Simulation summary

1. quaternary Heusler VFeCoAl: r2SCAN d ln M/d ln V 2.59, bulk modulus 180 GPa
2. GeS2 (I-42d), Co on Ge's site, in the growth that favours it most: r2SCAN with HSE06 band edges formation energy (E_F = E_g/2) 1.27 eV
3. a-Al0.61Si0.26Ta0.13O1.76: r2SCAN+rVV10 (remark: a learned potential made the glass; this method failed its lab check; its conductivities tend to be low) Allen–Feldman thermal conductivity κ_AF at T = 100 K 0.408 W/mK, Allen–Feldman thermal conductivity κ_AF at T = 150 K 0.623 W/mK, Allen–Feldman thermal conductivity κ_AF at T = 200 K 0.785 W/mK, Allen–Feldman thermal conductivity κ_AF at T = 250 K 0.906 W/mK, Allen–Feldman thermal conductivity κ_AF at T = 400 K 1.11 W/mK, Allen–Feldman thermal conductivity κ_AF at T = 500 K 1.18 W/mK
4. tetragonal Ag6SiO4(SO4) (No. 141), electron transport: HSE06+SOC thermoelectric power (TEP) at 300 K with doping of 1e+18 per cubic centimetre -438 μV K⁻¹, thermoelectric power (TEP) at 300 K with doping of 1e+19 per cubic centimetre -244 μV K⁻¹, thermoelectric power (TEP) at 300 K with doping of 1e+20 per cubic centimetre -83 μV K⁻¹
5. trigonal Ba3HfTiSnO9 (No. 156): PBEsol cell volume per atom 13.6 Å^3/atom
6. monoclinic KHC3O2 (No. 14): r2SCAN ν of the strongest IR band 1576 cm^-1, intensity of the strongest infrared line 1177 km/mol, summed IR intensity ΣI_IR 2576 km/mol, highest polar LO phonon frequency 3118 cm^-1
7. hexagonal NH4Fe(HPO3)2 (No. 186): r2SCAN+U+rVV10 electric field gradient (EFG) V_zz at nitrogen nuclei -0.126 ×10²¹ V/m², asymmetry parameter η of the N EFG tensor 0.00, absolute value of the nuclear quadrupole coupling constant of nitrogen 0.062 MHz, highest N NQR frequency 0.047 MHz, electric field gradient (EFG) V_zz at iron nuclei 1.70 ×10²¹ V/m², asymmetry parameter η of the Fe EFG tensor 0.00
8. orthorhombic ZrSnS3 (No. 62): PBE0 formation energy -1.25 eV atom⁻¹